monoclinic Ni₃Pt₂Co₂ in C2/m, monoclinic by PBEsol+DMFT => electronic heat capacity coefficient γ 138.18 mJ/(mol K²)